Calculated properties

Q: What does PBEsol give for HgGeO3 (R-3c)?
A: The unit cell volume (hexagonal axes) is 322.9 Å³ and the number of formula units Z is 6.

Task: estimate the PBE+U result for tetragonal magnesium iron chromium oxide MgFe3Cr8O16 (No. 115).
Answer: conventional cell volume 310.0 Å³, number of atoms in the cell 28 and volume per atom 11.07 Å³

Q: What does r2SCAN give for tetragonal cerium(IV) germanate (No. 141)?
A: The volume of the unit cell is 325.9 Å³ and the number of atoms in the cell is 24.

Task: estimate the r2SCAN+U result for Y2Ni2Te3O12 (C2/m).
Answer: volume of the unit cell 541.9 Å³ and number of atoms in the cell 38

Q: What does r2SCAN+rVV10 give for tetragonal mercury protactinium bromide Hg2PaBr5 (No. 139)?
A: The conventional cell volume is 586.7 Å³ and the number of formula units Z is 2.

Task: estimate the r2SCAN+rVV10 result for hexagonal lithium gold telluride LiAuTe (No. 186).
Answer: unit-cell volume (6 atoms) 131.7 Å³ and volume per atom 21.95 Å³

Q: What does r2SCAN+rVV10 give for trigonal chromium selenide bromide (No. 164)?
A: The cell volume V is 137.9 Å³ and the number of atoms in the cell is 6.

Q: What does TM give for monoclinic AuAs3O6 (No. 10)?
A: The unit cell volume is 130.9 Å³, the number of atoms in the cell is 10 and the volume per atom is 13.09 Å³.

Task: estimate the r2SCAN result for hexagonal ZnAl2GeO6 (No. 187).
Answer: unit-cell volume 103.9 Å³ and number of formula units Z 1

Task: estimate the PET-OMat-S (machine-learned potential) result for anatase titanium dioxide.
Answer: cell volume V 140.7 Å³, number of atoms in the cell 12 and volume per atom 11.72 Å³

Q: What does LDA give for orthorhombic thallium gold selenide TlAuSe (No. 63)?
A: The conventional cell volume is 318.7 Å³ and the number of formula units Z is 4.

Task: estimate the PET-OMat-S+D3(BJ) (machine-learned potential) result for hexagonal AlB5N6 (No. 189).
Answer: unit cell volume (Z = 1) 113.0 Å³ and volume per atom 9.419 Å³

Q: What does PET-OMAD-S (machine-learned potential) give for hexagonal nickel selenide (No. 186)?
A: The cell volume V (Z = 2) is 71.58 Å³.

Q: What does r2SCAN give for Rh7Al (Fm-3m)?
A: The volume of the unit cell (32 atoms) is 437.4 Å³.

Task: estimate the rev-vdW-DF2 result for triclinic Ge2H3ICl2 (No. 1).
Answer: unit cell volume 183.4 Å³ and number of atoms in the cell 8

Q: What does PBEsol give for trigonal intermetallic Ti6AlPb (No. 164)?
A: The unit-cell volume is 273.1 Å³ and the number of atoms in the cell is 16.